Task: estimate the HSE06+D3 result for Tl5Lu3Y2O10 (C2/m).
Answer: magnetic moment 0.00 μB per atom

Q: What does r²SCAN+rVV10 give for SrZnBi2 (#139)?
A: The calculated density is 8.10 g/cm^3, the energy relative to competing phases is 17 meV/atom, the atomization energy per atom is 2.72 eV atom⁻¹ and the total density of states (TDOS) at EF is 0.16 per eV per atom.

Q: What does r²SCAN+rVV10 give for BaMg2RhH8 (P-3m1)?
A: The minimum plasma energy over polarizations is 2.98 eV, the flat-surface solar absorptance is 63 %, the plasmonic quality factor −ε1/ε2 at 633 nm is 0.00, the R(633 nm) is 7 %, the visible light transmittance of a film 10 nm thick is 93 % and the reflectance difference between polarizations at 633 nm is 14 points.

Q: What does r²SCAN+rVV10 give for the (102) surface of ThPd (Pnma)?
A: The specific surface energy is 1.47 J/m^2.

Q: What does GGA-PBE give for Ta3NbP4 (#5)?
A: The modulus of rigidity (Hill average) is 122.8 GPa, the polycrystalline Young's modulus (Hill) is 306.2 GPa, the maximum zone-centre vibrational frequency of the computational cell is 406.8 cm^-1, the ΔE_mix vs. I41md NbP and I41md TaP is -1.383 meV/atom, the Poisson's ratio (Voigt–Reuss–Hill average) is 0.247 and the longitudinal sound velocity vl (polycrystalline) is 6.078 km/s.

Task: estimate the r²SCAN result for Co6Fe3Si3O16 (#5).
Answer: ΔEf -1.84 eV atom⁻¹

Q: What does r²SCAN give for BaLaO(BO3) (#187)?
A: The magnetic moment is 0.00 μB per atom.

Q: What does HSE06 give for Li2AlCrO4 (#166)?
A: The ΔEf is -2.55 eV atom⁻¹.

Task: estimate the PBE+U result for NiMnF6 (#148).
Answer: calculated density 3.76 g/cm^3

In experiments on CuZn3 (phase not stated), the formation enthalpy is -30.1 kJ/mol, or -0.0781 eV/atom (298 K).
Task: estimate the r²SCAN result for CuZn3 (Pmm2).
Answer: ΔEf -0.07 eV atom⁻¹

Task: estimate the r²SCAN result for Sm2CoCrO6 (#11).
Answer: calculated density 7.70 g/cm^3 and energy relative to competing phases 2 meV/atom

Q: What does rev-vdW-DF2 give for MgSnO2 (#129)?
A: The computed bandgap is 1.84 eV.

Task: estimate the GGA-PBE result for beta-Y2Si2O7 (C2/m) (+0.5% uniaxial strain along [010]) (remark: without LO-TO splitting).
Answer: highest phonon wavenumber at q = 0 (without LO–TO splitting) 1042 cm^-1

Task: estimate the optB86b-vdW result for O2H5Br (#6).
Answer: V/N 11.7 Å³ per atom

Q: What does GGA-PBE give for CoBe5 (#216)?
A: The computed bandgap is 0.00 eV.

Task: estimate the GFN1-xTB (tight binding) result for SnSi3 (#156) (-1.6% biaxial strain in the (0001) plane).
Answer: strain energy per atom 5.863 meV/atom and mean in-plane stress (negative in compression) -2.463 GPa